tetragonal Al3Pt4TiY2 in P-4m2, no. 115 was studied in r²SCAN, where its mass per unit volume equals 9.76 g/cm^3.
monoclinic MnO5RhZr in P21/c, no. 14 was studied in r²SCAN+U, where its mass per unit volume equals 6.36 g/cm^3 and its energy relative to the most stable decomposition products equals 23 meV per atom.
tetragonal MnNb8S8Ta3V4 in P4mm, no. 99 was studied in r²SCAN+rVV10, where its mass per unit volume equals 7.65 g/cm^3, its energy of cohesion equals 6.04 eV/atom and its Fermi-level density of states equals 0.502 per eV per atom.
tetragonal MnPd3Zn4 in P4/mmm, no. 123 was studied in r²SCAN (remark: elastically unstable), where its mass per unit volume equals 9.40 g/cm^3.
amorphous Zr61Hf39 oxynitride with 50% N was studied in r²SCAN+rVV10 (remark: a learned potential made the glass), where its dens. equals 7.28 g/cm^3.
Within r²SCAN, Li4CaMg4 in I4/mmm is found to have a mass per unit volume of 1.31 g/cm^3, an energy of cohesion of 1.72 eV/atom and a Fermi-level density of states of 0.437 per eV per atom.
Within r²SCAN, tetragonal B6BaO in P4/mmm, no. 123 is found to have a mass per unit volume of 3.95 g/cm^3, an energy of cohesion of 6.09 eV/atom and a Fermi-level density of states of 0.04 per eV per atom.
monoclinic O9Se2Ta2 in C2/m, no. 12 was studied in r²SCAN+D4, where its mass per unit volume equals 5.37 g/cm^3 and its energy relative to the most stable decomposition products equals 17 meV per atom.
Within r²SCAN, orthorhombic BrO4Y3 in Cmcm, no. 63 is found to have a mass per unit volume of 4.93 g/cm^3, an energy relative to the most stable decomposition products of 1 meV per atom and an energy of cohesion of 6.75 eV/atom.
Within r²SCAN, KAl5S8 in C2/m is found to have a mass per unit volume of 2.71 g/cm^3.
Within r²SCAN+rVV10, amorphous zirconium lead oxide (Zr0.64Pb0.36O1.64) (remark: a learned potential made the glass) is found to have a mass density ρ_m of 6.446 g/cm^3, a Young's modulus of 70.575 GPa, an average cation coordination number of 5.693, an average bond length of 2.216 Å and an energy of formation of -2.965 eV/atom.
Cd2Zn5Fe2S10 in Pma2 was studied in r²SCAN+rVV10, where its mass per unit volume equals 4.14 g/cm^3, its energy relative to the most stable decomposition products equals 53 meV per atom and its energy of cohesion equals 3.49 eV/atom.
Within HSE, Hg2SiSe4 in I-42m is found to have a mass per unit volume of 6.234 g/cm^3, a mean nearest-neighbour (NN) spacing of 2.392 Å, a lattice parameter a of 6.133 Å, a lattice constant c of 10.55 Å and a d_avg (Se site to first-shell neighbours) of 2.278 Å.
tetragonal F13GaSb4 in I-4, no. 82 was studied in r²SCAN, where its mass per unit volume equals 4.61 g/cm^3.
tetragonal FeI4Li in I-4, no. 82 was studied in GGA-PBEsol, where its mass per unit volume equals 4.302 g/cm^3, its mean nearest-neighbour (NN) spacing equals 2.561 Å, its lattice parameter a equals 6.192 Å, its lattice constant c equals 11.49 Å and its avg. NN distance at the Li site (4 neighbors) equals 2.743 Å.
Within r²SCAN, LaCuSnSe2S in Cmcm is found to have a mass per unit volume of 5.73 g/cm^3.
Sr2Mg2Cd15 in R-3m was studied in r²SCAN, where its mass per unit volume equals 7.12 g/cm^3, its energy relative to the most stable decomposition products equals 9 meV per atom, its energy of cohesion equals 1.41 eV/atom and its Fermi-level density of states equals 0.38 per eV per atom.
triclinic AsCuIInO3 in P-1, no. 2 was studied in r²SCAN+rVV10, where its mass per unit volume equals 5.44 g/cm^3, its energy relative to the most stable decomposition products equals 39 meV per atom and its energy of cohesion equals 4.00 eV/atom.
cubic AsClLi6O5 in F-43m, no. 216 was studied in r²SCAN, where its mass per unit volume equals 2.63 g/cm^3, its energy relative to the most stable decomposition products equals 21 meV per atom and its energy of cohesion equals 4.18 eV/atom.
Within r²SCAN+rVV10, amorphous aluminum silicon yttrium phosphorus oxide (Al0.3Si0.3Y0.26P0.14O1.79) (remark: a learned potential made the glass) is found to have a dens. of 3.33 g/cm^3.
Within GGA-PBEsol, orthorhombic FeIr5Ta2 in Amm2, no. 38 is found to have a mass per unit volume of 20.05 g/cm^3, a mean nearest-neighbour (NN) spacing of 2.679 Å, a lattice parameter a of 4.401 Å, a cell length b of 5.475 Å, a lattice constant c of 9.477 Å and an avg. NN distance at the Fe site (12 neighbors) of 2.712 Å.
Within r²SCAN+rVV10, rhombohedral Cu3S3TeV in R3m, no. 160 is found to have a mass per unit volume of 4.75 g/cm^3, an energy relative to the most stable decomposition products of 4 meV per atom and an energy of cohesion of 4.23 eV/atom.
Within revTPSS, PbBrF in Pnma is found to have a mass per unit volume of 7.24 g/cm^3.
Within r²SCAN+rVV10, amorphous Te-Se-Ge-As (29 at.% Se, 20 at.% Ge and 7 at.% As, balance Te) (remark: a learned potential made the glass) is found to have a mass density ρ_m of 4.925 g/cm^3, a Young's modulus of 17.249 GPa, a mean number of nearest neighbours of 2.510, an average bond length of 2.554 Å and an energy of formation of -0.033 eV/atom.